First-principles data

In6Mg6La in No. 71 by r2SCAN meta-GGA → permittivity at 633 nm (ε1) -18, permittivity at 633 nm (ε2) 29
Ag4Mg2Ca3 in No. 12 by r2SCAN meta-GGA → permittivity at 633 nm (ε1) -12, permittivity at 633 nm (ε2) 7.5
AlFeHf in No. 74 by r2SCAN meta-GGA → permittivity at 633 nm (ε1) -0.88, permittivity at 633 nm (ε2) 20
Sn4Cu2La3 in No. 12 by r2SCAN meta-GGA → permittivity at 633 nm (ε1) 3.2, permittivity at 633 nm (ε2) 21
SnRhBa in No. 14 by r2SCAN meta-GGA → permittivity at 633 nm (ε1) 0.73, permittivity at 633 nm (ε2) 13
Zn2Ir4TiMg in No. 123 by r2SCAN meta-GGA → permittivity at 633 nm (ε1) 8.0, permittivity at 633 nm (ε2) 19
AlMg in No. 63 by r2SCAN meta-GGA → permittivity at 633 nm (ε1) -35, permittivity at 633 nm (ε2) 23
GaInZnPd in No. 107 by r2SCAN meta-GGA → permittivity at 633 nm (ε1) -13, permittivity at 633 nm (ε2) 21